r²SCAN+rVV10 run on ZnNi3ZrMgSb3 (Cm, #8) finished: net magnetic moment per f.u. = 0.00 μB
r²SCAN+rVV10 run on FeBa3Te2I4 (P4_2/m, #84) finished: total magnetic moment = 0.00 μB/formula unit
DFT-r2SCAN run on Fe-Pt-Ni compound FePt3Ni2 (P-1, #2) (remark: another spin order may be lower) finished: total magnetic moment per formula unit = 5.91 μB
DFT-HSE06 run on lead titanium hafnium oxide (PbTi2HfO6) (R32, #155) (remark: another spin order may be lower) finished: magnetic moment = 2.0 μB per formula unit
DFT-r2SCAN run on Ta-V-Mo-Os compound TaVMoOs (P4/nmm, #129) finished: total magnetic moment per formula unit = 0.00 μB
r²SCAN+U+rVV10 run on strontium lead manganese chloride (SrPbMnCl6) (P-31c, #163) finished: total magnetization = 0.00 μB per formula unit
DFT-r2SCAN run on Mn-Fe compound Mn2Fe3 (P4/mmm, #123) finished: magnetic moment = 2.56 μB/formula unit
DFT-r2SCAN run on Sc6RbN3S4 (P-3m1, #164) finished: total spin moment = 0.00 μB per formula unit
OFR2 run on VRuAgAu (Pmmm) (remark: doubtful; another spin order may be lower) finished: total magnetic moment per formula unit = 1.10 μB
DFT-r2SCAN run on MnCuAl2 (P4/mmm) finished: magnetic moment per formula unit = 0.00 μB
DFT-r2SCAN run on HgPdP2O7 (C2/c) finished: total spin moment per formula unit = 0.00 μB
DFT-PBE run on molybdenum aluminum sulfide (Mo4AlS8) (F-43m, #216) finished: net magnetic moment = 0.48 μB/formula unit
DFT-r2SCAN run on silver chromium nickel oxide (Ag3Cr2NiO6) (C2/m, #12) (remark: another spin order may be lower) finished: magnetic moment = 7.00 μB/formula unit
r²SCAN+rVV10 run on ZnMg3N2F2 (Imm2, #44) finished: total spin moment = 0.00 μB per formula unit
DFT-r2SCAN run on potassium aluminum titanium oxide (KAl3Ti2O9) (P-3, #147) finished: total spin moment per formula unit = 0.00 μB
DFT-r2SCAN run on In7Ta4F24 (P-1) finished: magnetic moment per formula unit = 0.00 μB
DFT-r2SCAN run on Cr2SiTe4 (Fd-3m, #227) finished: net magnetic moment per f.u. = 6.73 μB
r²SCAN+U run on KFeIr2O8 (P2/c) finished: magnetic moment per formula unit = 0.00 μB
DFT-r2SCAN run on D03 AlCu3 finished: total spin moment = 0.00 μB per formula unit
DFT-r2SCAN run on cerium hafnium oxide (CeHf3O8) (P1, #1) finished: magnetic moment = 0.00 μB per formula unit
r²SCAN+U run on Fe4O5 (C2/m) finished: magnetic moment per formula unit = 0.00 μB
DFT-r2SCAN run on cerium silver silicide (CeAgSi) (P-62m, #189) finished: total magnetic moment = 0.00 μB/formula unit
r²SCAN+rVV10 run on Ce2PICl (P3m1) finished: total spin moment per formula unit = 0.00 μB
DFT (LDA) run on nickel silicide (Ni7Si) (Fm-3m, #225) finished: net moment = 2.14 μB/formula unit